First-principles data

crystal	symmetry	system	theory	remark	result
monoclinic zirconium dioxide	P21/c	Mg_Zr center	r2SCAN with HSE06 band edges	further charges may be stable	(2-/0) CTL above the VBM 1.26 eV; (2-/0) CTL below the CBM 3.95 eV
Pm-3m SrHg(110) on Fm-3m TaN(100), fit 2	-	-	r2SCAN+rVV10	-	work of separation (WoS) 1.37 J m-2; shortest nearest-neighbor distance across the interface 2.61 angstrom; work function difference (SrHg minus TaN) -0.108 eV
Hf4TiRh3	Pmmm	-	DFT (r2SCAN)	-	5d-projected local density of states at the Fermi level per eV per hafnium atom 0.67; 3d-projected local density of states at the Fermi level per eV per titanium atom 0.61; 4d-projected local density of states at the Fermi level per eV per rhodium atom 0.42
Ag2PbHgBr6	R3	-	r2SCAN+rVV10	-	mean Bader charge on silver atoms 0.53 e; mean Bader charge on lead atoms 1.20 e; mean Bader charge on mercury atoms 0.78 e; mean Bader charge on bromine atoms -0.51 e
SrBi6O4(PO4)4	P-1	Sr on Bi's site, site 2i at 0.44 0.79 0.08, in the growth that favours it most	r2SCAN with HSE06 band edges	further charges may be stable	E_form at the VBM (q = +1) 1.15 eV; E_form at the VBM (q = 0) 1.60 eV; E_form at the VBM (q = -1) 2.44 eV
Mo-Cr-Mn compound Mo2CrMn3	R-3m	-	DFT (PBEsol)	-	calculated band gap 0.00 eV
C16H24AgKN4O12	I4/m	holes	r2SCAN + spin-orbit coupling	The holes are so heavy that they may hop rather than move in bands, which the calculation assumes	thermoelectric power at 300 K and a carrier density of 1e+18 cm⁻³ 682 μV/K; thermoelectric power at 300 K and a carrier density of 1e+19 cm⁻³ 483 μV/K; thermoelectric power at 300 K and a carrier density of 1e+20 cm⁻³ 284 μV/K; thermoelectric power at 300 K and a carrier density of 1e+21 cm⁻³ 77 μV/K
V-W-Co compound V6WCo	Pm-3	-	DFT (r2SCAN)	-	Drude plasma energy ħΩ_p 3.65 eV; rms band velocity at the Fermi level 2.51 ×10⁵ m/s; λ × ρ0 9.90 ×10⁻¹⁶ Ω m²
neodymium palladium antimonide (NdPdSb)	P63/mmc	-	DFT (r2SCAN)	-	average interband ε₂ between 800 and 2500 nm 15
Ti6CuGa	P4/mmm	-	DFT (r2SCAN)	-	3d-projected local density of states at the Fermi level per eV per titanium atom 1.02; 3d-projected local density of states at the Fermi level per eV per copper atom 0.17; 4s-projected local density of states at the Fermi level per eV per gallium atom 0.007; 4p-projected local density of states at the Fermi level per eV per gallium atom 0.091
C22H19NOSe	P1	-	r2SCAN+rVV10	-	band gap pressure coefficient -87.8 meV/GPa; calculated ∂Eg/∂(ln V) 0.96 eV; calculated V(∂Eg^dir/∂V) 0.54 eV; bulk modulus B 10.9 GPa
NbRhAg2	P4/mmm	-	DFT (PBEsol)	-	average volume per atom 16.0 Å3/atom
zinc manganese oxide (Zn3Mn9O16)	P-4m2	-	r2SCAN+U	-	electron effective mass 1.40 m₀
DyCoSi	Pnma	-	DFT (r2SCAN)	-	ρλ along the worst axis 25.7 ×10⁻¹⁶ Ω m²
copper aluminum bromide (CuAl2Br8)	C2/m	-	r2SCAN+rVV10 shifted to the HSE06 gap	-	n(0) 1.88; ε_inf 3.52; optical constant n at 589 nm 2.09; long-wavelength birefringence 0.166; Δn(589 nm) 0.263; absorption threshold for vertical transitions at α = 1 μm⁻¹ 2.15 eV
calcium nickel silicide (Ca3NiSi3)	C2/m	-	DFT (r2SCAN)	-	E_form -0.56 eV per atom
MgPtZn11	C2/m	-	DFT (r2SCAN)	-	number of electrons in occupied 5d states per Pt atom 9.4; centroid of the occupied Pt 5d PDOS (EF = 0) -4.03 eV; number of electrons in occupied 3d states per Zn atom 10; centroid of the occupied Zn 3d PDOS (EF = 0) -7.94 eV
RbK2Ho(PO4)2	P-3m1	(0001) surface	DFT (r2SCAN)	may be polar	γ_surf 0.85 J m-2
Pnma Ni2Si (100)/C2/c YNbO4 (010)	-	-	r2SCAN+rVV10	this method failed a lab check: work of separation	work of separation (WoS) 1.30 J m-2
Hf5Si4	P41212	at 600 K	DFT (r2SCAN)	metallic, and in good metals electrons carry most of the heat; the lattice part leaves out scattering by electrons, so may be too high	κph 4.3 W m⁻¹ K⁻¹; monoisotopic lattice thermal conductivity 4.3 W m⁻¹ K⁻¹; κL at 100 nm grain size 2.6 W m⁻¹ K⁻¹; phonon thermal diffusivity Dph 1.9 mm²/s; CV 2.28 MJ/(m³ K); anharmonic phonon linewidth as a percentage of phonon frequency (weighted by heat capacity) 1.5
B-Nb2O5	C2/c	Ge on Nb's site	r2SCAN with HSE06 band edges	-	number of unpaired spins in charge state +1 0.00; number of unpaired spins in charge state 0 1; number of unpaired spins in charge state -1 0.00
SSe7Sn3Zr	Cm	-	MACE-MPA-0 (machine-learned potential)	doubtful: it includes the strain energy of another functional's geometry	E_form -0.58 eV per atom
Mg-Pd-Sn compound MgPd3Sn2	C2/m	-	DFT (r2SCAN)	-	density of electronic states at εF 0.28 per eV per atom
DyAl2PBr6	Cm	-	r2SCAN+rVV10	4f levels left out	calculated band gap 1.65 eV
B5NaO9Sr	P21/c	-	DFT (r2SCAN)	-	electron effective mass 0.64 m₀
AsPb4Se3	Pm-3m	-	r2SCAN+rVV10	-	E_form -0.47 eV per atom
Cs2BeSe2	Cmmm	-	r2SCAN+rVV10	-	rms displacement of Cs along the a axis at 298 K 0.225 angstrom; rms displacement of Cs along the b axis at 298 K 0.175 angstrom; 298 K rms displacement ⟨u_c²⟩^(1/2) of cesium atoms 0.186 angstrom; rms displacement of Be along the a axis at 298 K 0.188 angstrom; rms displacement of Be along the b axis at 298 K 0.156 angstrom; 298 K rms displacement ⟨u_c²⟩^(1/2) of beryllium atoms 0.170 angstrom
gadolinium magnesium copper arsenide (GdMgCuAs2)	P3m1	-	r2SCAN shifted to the HSE06 gap	-	no(589 nm) 4.60; refractive index along the c axis at 589 nm 4.72
tantalum nickel arsenide (TaNiAs)	Pnma	-	r2SCAN + spin-orbit coupling	The undoped crystal's own electrons and holes change the coefficient by 10 μV/K or more up to 10²¹ per cm³ at 300 K, up to 10²¹ at 600 K and up to 10²¹ at 900 K, and the second set's often at heavier doping and lower temperature too. Those values hang on the overlap, and on giving electrons and holes the same relaxation time. r2SCAN can close a real gap. HSE06 gives these bands no gap	undoped electrical conductivity over relaxation time along the a axis at 300 K 55 ×10¹⁸ per Ω m s; undoped electrical conductivity over relaxation time along the a axis at 600 K 70 ×10¹⁸ per Ω m s; undoped electrical conductivity over relaxation time along the a axis at 900 K 88 ×10¹⁸ per Ω m s; intrinsic electrical conductivity in the b direction divided by the relaxation time at 300 K 45 ×10¹⁸ per Ω m s; intrinsic electrical conductivity in the b direction divided by the relaxation time at 600 K 59 ×10¹⁸ per Ω m s; intrinsic electrical conductivity in the b direction divided by the relaxation time at 900 K 74 ×10¹⁸ per Ω m s
cerium copper magnesium sulfide (CeCuMgS3)	P21/m	-	DFT (r2SCAN)	-	hull distance 37 meV/atom; E_coh 4.69 eV per atom; crystallographic density Dx 4.50 g cm⁻³
Y4Zr3O12	P1	-	DFT (r2SCAN)	signs depend on the cell's orientation	piezoelectric stress constant (e21) 0.00 C/m²; piezoelectric stress constant (e22) 0.62 C/m²; piezoelectric stress constant (e23) 0.29 C/m²; piezoelectric stress constant (e24) -0.15 C/m²; piezoelectric stress constant (e25) -0.07 C/m²; piezoelectric stress constant (e26) -0.06 C/m²
LaTe2	Pma2	-	r2SCAN+rVV10	-	magnetization M 0.00 μB per atom